DFT results

Experimentally, Ba1 Fe1 O3 (perovskite type) has a density of 6.303 g/cm³ (X-ray cell volume). At the r2SCAN+U level, Ba1 Fe1 O3 [C2/m] shows a density of 5.91 g/cm3 and a formation energy with respect to competing phases of 84 meV atom⁻¹.